Calculated properties

With r2SCAN+rVV10, we obtain for rhombohedral Pd$_2$Te$_3$ (space group R$\bar{3}$c, no. 167) a spectral width of the hyperbolic regime of 0.00 eV and an average imaginary part of the interband relative permittivity (800–2500 nm) of 41. Calculations on hexagonal LaPd$_6$P$_4$ (space group P$\bar{6}$m2, no. 187) with DFT-r2SCAN yield a spectral width of the hyperbolic regime of 0.00 eV and an average imaginary part of the interband relative permittivity (800–2500 nm) of 39. With DFT-r2SCAN, we obtain for rhombohedral Mg$_2$Cu$_3$Ge (space group R$\bar{3}$m, no. 166) a spectral width of the hyperbolic regime of 0.00 eV and an average imaginary part of the interband relative permittivity (800–2500 nm) of 45. Calculations on orthorhombic Nb$_{14}$RhGa (space group Cmmm, no. 65) with DFT-r2SCAN yield a spectral width of the hyperbolic regime of 0.00 eV and an average imaginary part of the interband relative permittivity (800–2500 nm) of 68. Calculations on tetragonal Mg$_2$Ni$_2$Cu (space group P4/mbm, no. 127) with DFT-r2SCAN yield a spectral width of the hyperbolic regime of 0.05 eV and an average imaginary part of the interband relative permittivity (800–2500 nm) of 30. With DFT-r2SCAN, we obtain for tetragonal MgTiPd$_6$ (space group P4/mmm, no. 123) a spectral width of the hyperbolic regime of 0.00 eV and an average imaginary part of the interband relative permittivity (800–2500 nm) of 26. Calculations on tetragonal CaIn$_5$Ga (space group P4/mmm, no. 123) with DFT-r2SCAN yield a spectral width of the hyperbolic regime of 0.00 eV and an average imaginary part of the interband relative permittivity (800–2500 nm) of 53. With DFT-r2SCAN, we obtain for trigonal Ba$_3$AlSn$_2$O$_9$ (space group P$\bar{3}$m1, no. 164) a spectral width of the hyperbolic regime of 0.00 eV and an average imaginary part of the interband relative permittivity (800–2500 nm) of 1.6. With DFT-r2SCAN, we obtain for tetragonal ordered Sr$_{0.5}$Ca$_{0.5}$Pd (space group P4/mmm, no. 123) a spectral width of the hyperbolic regime of 0.00 eV and an average imaginary part of the interband relative permittivity (800–2500 nm) of 35. With DFT-r2SCAN, we obtain for orthorhombic LaYRhCu (space group Amm2, no. 38) a spectral width of the hyperbolic regime of 0.00 eV and an average imaginary part of the interband relative permittivity (800–2500 nm) of 34. With DFT-r2SCAN, we obtain for tetragonal Ca$_2$Pd$_3$ZnGe$_4$ (space group P$\bar{4}$m2, no. 115) a spectral width of the hyperbolic regime of 0.00 eV and an average imaginary part of the interband relative permittivity (800–2500 nm) of 31. Calculations on orthorhombic ScMgZn$_{10}$ (space group Pmmm, no. 47) with DFT-r2SCAN yield a spectral width of the hyperbolic regime of 0.00 eV and an average imaginary part of the interband relative permittivity (800–2500 nm) of 46. With DFT-r2SCAN, we obtain for orthorhombic Sr$_2$Cu$_9$Al (space group Cmmm, no. 65) a spectral width of the hyperbolic regime of 0.00 eV and an average imaginary part of the interband relative permittivity (800–2500 nm) of 33. Calculations on BaAuGa2 (space group R-3m) with DFT-r2SCAN yield a spectral width of the hyperbolic regime of 0.00 eV and an average imaginary part of the interband relative permittivity (800–2500 nm) of 27. Calculations on orthorhombic Sr$_2$Pt$_2$Sn (space group Immm, no. 71) with DFT-r2SCAN yield a spectral width of the hyperbolic regime of 0.29 eV and an average imaginary part of the interband relative permittivity (800–2500 nm) of 23. Calculations on δ2-MoN with DFT-r2SCAN yield a spectral width of the hyperbolic regime of 0.00 eV and an average imaginary part of the interband relative permittivity (800–2500 nm) of 27. Calculations on monoclinic La$_2$IrAgGa (space group P2$_1$/m, no. 11) with DFT-r2SCAN yield a spectral width of the hyperbolic regime of 0.00 eV and an average imaginary part of the interband relative permittivity (800–2500 nm) of 41. Calculations on monoclinic Y$_3$Te$_2$Se$_2$ (space group C2/m, no. 12) with r2SCAN+rVV10 yield a spectral width of the hyperbolic regime of 0.07 eV and an average imaginary part of the interband relative permittivity (800–2500 nm) of 2.8. With DFT-r2SCAN, we obtain for monoclinic ScZr$_2$Zn (space group Cm, no. 8) a spectral width of the hyperbolic regime of 0.00 eV and an average imaginary part of the interband relative permittivity (800–2500 nm) of 45. Calculations on tetragonal Nb$_{14}$MoRh (space group P4/mmm, no. 123) with DFT-r2SCAN yield a spectral width of the hyperbolic regime of 0.00 eV and an average imaginary part of the interband relative permittivity (800–2500 nm) of 40. Calculations on hexagonal Zr$_6$CuIn$_2$ (space group P$\bar{6}$2m, no. 189) with DFT-r2SCAN yield a spectral width of the hyperbolic regime of 0.00 eV and an average imaginary part of the interband relative permittivity (800–2500 nm) of 26. With DFT-r2SCAN, we obtain for PdPtBi (space group C2/m) a spectral width of the hyperbolic regime of 0.00 eV and an average imaginary part of the interband relative permittivity (800–2500 nm) of 43. Calculations on orthorhombic Nb$_5$VMo$_6$ (space group Immm, no. 71) with DFT-r2SCAN yield a spectral width of the hyperbolic regime of 0.00 eV and an average imaginary part of the interband relative permittivity (800–2500 nm) of 35. Calculations on orthorhombic Sc$_6$Ni$_2$Au (space group Immm, no. 71) with DFT-r2SCAN yield a spectral width of the hyperbolic regime of 0.00 eV and an average imaginary part of the interband relative permittivity (800–2500 nm) of 37.